Calculated properties

The (11-1) surface of C8H8Br2CoN2S2 (C2/c) (ending in H over H and C) was studied in r²SCAN+rVV10, where its tensile surface stress averaged over directions equals 0.0 N/m.
Within DFT-r2SCAN, the (100) surface of Ag3PO4 (P-43n) (ending in half a plane of Ag over 2 O) is found to have a tensile surface stress averaged over directions of 1.8 N/m.
Within DFT-r2SCAN, the (110) face of triboron silicide (SiB3) (Imma) (top layer a half layer of B, then Si and 2 B) is found to have a tensile surface stress averaged over directions of 1.0 N/m.
Within r²SCAN+rVV10, the (110) zincblende cadmium(II) selenide surface (F-43m) (top layer CdSe, then CdSe) is found to have a tensile surface stress averaged over directions of 0.3 N/m.